1. Y3ScO6 (R-3, #148): phonons at Γ and the response to a field (r²SCAN+rVV10) static permittivity, as AMSET was given it 12.8, polar phonon's effective energy 77 meV
2. 2H β-GaSe: phonons at Γ and the response to a field (r²SCAN+rVV10) static permittivity, as AMSET was given it 8.9, polar phonon's effective energy 31 meV
3. Li2HgSnTe4 (I-42m, #121): phonons at Γ and the response to a field (r²SCAN+rVV10) static permittivity, as AMSET was given it 12.7, polar phonon's effective energy 11 meV
4. ZnBeGe2N4 (I-4, #82): phonons at Γ and the response to a field (r²SCAN) static permittivity, as AMSET was given it 9.7, polar phonon's effective energy 95 meV
5. chalcopyrite BeGeAs2: phonons at Γ and the response to a field (r²SCAN+rVV10) static permittivity, as AMSET was given it 12.1, polar phonon's effective energy 34 meV
6. MgCd3Sb8 (C222, #21), temperature: 600, bands: hse06, carriers: holes, doping: 19: phonons at Γ and the response to a field (r²SCAN+rVV10) static permittivity, as AMSET was given it 22.7, polar phonon's effective energy 11 meV
7. Cd2ZnSe3 (Imm2, #44): phonons at Γ and the response to a field (r²SCAN+rVV10) static permittivity, as AMSET was given it 9.8, polar phonon's effective energy 27 meV
8. ZrSe2 (P-3m1, #164), temperature: 600, bands: hse06, carriers: electrons, doping: 19: phonons at Γ and the response to a field (r²SCAN+rVV10) static permittivity, as AMSET was given it 40.2, polar phonon's effective energy 30 meV
9. Cu2In2SiS6 (C2, #5), temperature: 600, bands: hse06, carriers: holes, doping: 19: phonons at Γ and the response to a field (r²SCAN) static permittivity, as AMSET was given it 9.7, polar phonon's effective energy 30 meV
10. AlGeTe3 (P-31m, #162): phonons at Γ and the response to a field (r²SCAN+rVV10) static permittivity, as AMSET was given it 14.1, polar phonon's effective energy 30 meV
11. rh-In2O3: phonons at Γ and the response to a field (r²SCAN) static permittivity, as AMSET was given it 12.1, polar phonon's effective energy 67 meV
12. SnAs2 (Pbam, #55), temperature: 900, bands: hse06, carriers: electrons, doping: 19: phonons at Γ and the response to a field (r²SCAN+rVV10) static permittivity, as AMSET was given it 15.9, polar phonon's effective energy 20 meV